DFT results

Task: estimate the r²SCAN result for the Si-N pair (Si_Hf–N_O) in m-HfO2.
Answer: association energy ((N_O–Si_Hf)^2+ from N_O^2+ + Si_Hf^0, > 0 is attractive) 1.79 eV and association energy ((N_O–Si_Hf)^- from N_O^- + Si_Hf^0, > 0 is attractive) 0.46 eV

Q: What does HSE give for S on C's site next to interstitial H in 4H-SiC (P63mc)?
A: The association energy ((S_C–H_i)^+ from S_C^2+ + H_i^-, > 0 is attractive) is 1.69 eV.